DFT results

Task: estimate the r2SCAN meta-GGA result for PdIr2O6 [P321].
Answer: effective density of valence states at 300 K 2e+20 per cm³, distance to the next valence band of its spin 0.00 eV and distance to the valence top of the other spin 0.01 eV

Q: What does r2SCAN+U give for TlBiMnF₆ [P-31c, No. 163]?
A: The effective density of valence states at 300 K is 2.1e+20 per cm³, the distance to the next valence band of its spin is 0.00 eV and the distance to the valence top of the other spin is 1.01 eV.

Q: What does r2SCAN meta-GGA give for Na₂PuSe₂S [C2/m, No. 12]?
A: The effective density of valence states at 300 K is 4.2e+19 per cm³, the distance to the next valence band of its spin is 0.03 eV and the distance to the valence top of the other spin is 0.51 eV.

Task: estimate the r2SCAN+rVV10 result for CuC10O2N2H8S2 [P-1].
Answer: effective density of valence states at 300 K 1.8e+20 per cm³, distance to the next valence band of its spin 0.21 eV and distance to the valence top of the other spin 0.12 eV

Q: What does r2SCAN meta-GGA give for Na₂SrPuF₈ [I-4m2, No. 119]?
A: The effective density of valence states at 300 K is 1.9e+21 per cm³, the distance to the next valence band of its spin is 0.17 eV and the distance to the valence top of the other spin is 1.78 eV.

Task: estimate the r2SCAN+U result for Cs₂CuFe₃F₁₂ [P-1, No. 2].
Answer: effective density of valence states at 300 K 1.1e+21 per cm³, distance to the next valence band of its spin 1.65 eV and distance to the valence top of the other spin 1.01 eV

Q: What does r2SCAN+rVV10 give for CsCrGeTe₃ [P2₁/m, No. 11]?
A: The effective density of valence states at 300 K is 6.5e+19 per cm³, the distance to the next valence band of its spin is 0.03 eV and the distance to the valence top of the other spin is 0.10 eV.

Q: What does r2SCAN+U give for NaVMo2O8 [C2/m]?
A: The effective density of valence states at 300 K is 3.7e+20 per cm³, the distance to the next valence band of its spin is 0.01 eV and the distance to the valence top of the other spin is 1.90 eV.